DFT results

* neptunium selenide (Np3Se5) (space group Pnma, no. 62): DFT-r2SCAN hole mass (along b) 0.75 m_e, hole mass (along c) 7.0 m_e, hole mass (along a) 8.8 m_e
* O9P3Rh (space group Cc, no. 9): DFT-r2SCAN hole mass (at 12° from the normal to the bc plane) 2.2 m_e, hole mass (along b) 16 m_e, hole mass (at 12° from c) 20 m_e
* sodium indium actinium bromide (NaIn2AcBr6) (space group R3, no. 146): r²SCAN+rVV10 hole mass (in the ab plane) 4.0 m_e, hole mass (along c) 5.9 m_e
* copper cadmium aluminum telluride (CuCdAlTe3) (space group Cm, no. 8): r²SCAN+rVV10 hole mass (along b) 0.19 m_e, hole mass (at 4° from c) 0.83 m_e, hole mass (at 4° from the normal to the bc plane) 24 m_e
* barium calcium fluoride (BaCa2F6) (space group C2/m, no. 12): DFT-r2SCAN hole mass (along b) 4.0 m_e
* H8N4TeZn (space group P2_1, no. 4): r²SCAN+rVV10 hole mass (along b) 3.4 m_e, hole mass (at 14° from [101]) 6.9 m_e, hole mass (at 15° from [10−1]) 7.4 m_e
* TlMnFe2Br8 (space group Cm): r²SCAN+U+rVV10 hole mass (along b) 3.2 m_e, hole mass (at 11° from c) 15 m_e, hole mass (at 11° from the normal to the bc plane) 25 m_e
* chromium orthoniobate (CrNbO4) (space group I-4m2, no. 119): r²SCAN+U hole mass (in the ab plane) 2.0 m_e, hole mass (along c) 3.7 m_e
* lithium chromium titanium sulfide (Li3Cr2TiS6) (space group C2/m, no. 12): DFT-r2SCAN hole mass (at 17° from the normal to the bc plane) 0.97 m_e, hole mass (along b) 4.3 m_e, hole mass (at 17° from c) 7.0 m_e
* KBa2NpS5 (space group Immm): r²SCAN+rVV10 hole mass (along a) 1.0 m_e, hole mass (along b) 14 m_e
* FrAs4O6Cl (space group P6/mmm): r²SCAN+rVV10 hole mass (in the ab plane) 1.0 m_e
* AgIn2SbTe2 (space group I-4m2): r²SCAN+rVV10 hole mass (in the ab plane) 0.37 m_e, hole mass (along c) 0.48 m_e
* barium copper fluoride (Ba2CuF6) (space group I4/mmm, no. 139): DFT-r2SCAN hole mass (in the ab plane) 1.2 m_e
* zirconium titanium fluoride (ZrTiF6) (space group R-3m, no. 166): r²SCAN+U hole mass (in the ab plane) 9.1 m_e, hole mass (along c) 10 m_e
* thallium uranium fluoride (Tl3UF7) (space group Cm, no. 8): r²SCAN+U hole mass (at 5° from c) 46 m_e
* Mn2O14P4Si (space group C2/c, no. 15): r²SCAN+U hole mass (along b) 7.8 m_e, hole mass (along a) 19 m_e